compound & space group & theory & result \\
\hline
MoSe$_{6}$ICl$_{6}$ & P-1, No. 2 & r2SCAN+U+rVV10 & magnitude of C$_{Q}$(I) 2326 MHz; maximum iodine nuclear quadrupole resonance (NQR) frequency 698 MHz \\
Mo4SeTe7 & Pm & vdW-DF-cx & CBM effective mass 0.79 m0 \\